DFT results

[DFT (PBEsol)] CsKNa2Te2 in #51: energy difference ΔE with respect to the P4mm ordered configuration = -1.928 meV atom⁻¹